Computed values

When rhombohedral ordered PbS0.5Se0.5 (space group #166) is calculated with DFT (PBE), the frequency of the lowest Γ-point optical mode (negative values denote imaginary frequencies) is 33.27 cm-1.
We ran r2SCAN meta-GGA on CsNaCu6S4 (space group C2/m) and found that its D_calc is 5.02 g/cc and its energy of cohesion is 3.61 eV/atom.
When an atomically thin sheet of monoclinic BiSbS3 (space group #8) (1 ML) is calculated with PBE+D3(BJ), the cleavage energy is 0.35 J/m².
We ran r2SCAN meta-GGA on cubic Mo3Ag (space group #221) and found that its Debye temperature derived from elastic moduli is 398.4 K.
We ran r2SCAN meta-GGA on tetragonal NaCaPd2H4 (space group #123) and found that its D_calc is 5.06 g/cc, its energy relative to the most stable decomposition products is -6 meV per atom, its energy of cohesion is 3.07 eV/atom and its electronic density of states at the Fermi level N(EF) is 0.14 per eV per atom.
We ran r2SCAN meta-GGA on hexagonal BiBO3 (bismuth orthoborate) (space group #182) and found that its calculated energy gap is 3.08 eV.
When GeSi2O6 (space group C2) is calculated with DFT (PBEsol), the cell volume per atom is 13.1 Å^3/atom.
When rhombohedral ZnGeN2 (zinc germanium dinitride) (space group #166) ((0001) biaxial strain, ε = +2.4%) is calculated with mBJ, the electron effective mass is 0.38 m_0.
We ran HSE06 hybrid DFT on tetragonal CaPoF6 (space group #84) and found that its calculated energy gap is 6.33 eV.
We ran HSE06 hybrid DFT on Cu2ZnGeSe4 (space group I-4) and found that its magnetic moment per atom is 0.00 μ_B/atom.
We ran DFT (PBEsol) on cubic BeTe (beryllium telluride) (space group #216) ((001) biaxial strain, ε = +1.5%) and found that its cell volume per atom is 22.5 Å^3/atom.
We ran r2SCAN+rVV10, for the best-conducting or the mean polarisation on monoclinic TaTe3 (space group #11) and found that its lowest plasmon energy for the most conductive or the average polarisation is 18.31 eV.
When B2 BePd (space group #221) is calculated with DFT (PBE), the density of electronic states g(E) within roughly 0.2 eV on either side of the Fermi level is 0.403 states/eV per atom and the Fermi velocity averaged over the Fermi surface is 6.016 10⁵ m/s.
When orthorhombic NaB2P2 (space group #25) is calculated with r2SCAN meta-GGA, the lowest plasma energy Ep over electric-field directions is 2.04 eV, the solar absorption efficiency of a flat surface is 50 %, the localised surface plasmon Q factor (−ε1/ε2) for 633 nm light is 1.43, the power reflection coefficient at 633 nm is 57 %, the T_vis (daylight, 10 nm thick film) is 94 % and the polarization-dependent reflectance difference (633 nm) is 79 points.
When orthorhombic UNiGe (space group #44) is calculated with r2SCAN meta-GGA, the D_calc is 11.16 g/cc, the energy of cohesion is 5.18 eV/atom and the electronic density of states at the Fermi level N(EF) is 0.476 per eV per atom.
We ran DFT (PBEsol) on orthorhombic Mg2H3F (space group #74) and found that its D_calc is 1.897 g/cc, its average nearest-neighbor distance is 1.935 angstrom, its lattice parameter a is 6.060 angstrom, its b-axis length is 6.325 angstrom, its c-axis length is 6.454 angstrom and its F–neighbour distance averaged over the 3 closest atoms is 1.985 angstrom.